Simulation summary

1. Mg2CoO4 [P4122, no. 91]: HSE largest atomic moment 0.98 μB, magnetisation 0.00 T, lead of parallel spins over the best other order -4 meV per magnetic atom